Computed values

Q: What does DFT (r2SCAN) give for InMg3 (Pmmm)?
A: The (ρλ)_max (worst transport axis) is 11.3 ×10⁻¹⁶ Ω m².

Task: estimate the DFT (r2SCAN) result for Sr2Pt4AgIn3 (P-4m2).
Answer: (ρλ)_max (worst transport axis) 20.2 ×10⁻¹⁶ Ω m²